First-principles data

Conduction-band electrons in S3SeSn3 [P21/m, monoclinic] was studied in HSE06 with spin–orbit coupling, where its highest power factor over relaxation time (300 K) equals 14 ×10¹⁰ W/(m K² s), its highest power factor over relaxation time (600 K) equals 32 ×10¹⁰ W/(m K² s) and its highest power factor over relaxation time (900 K) equals 44 ×10¹⁰ W/(m K² s).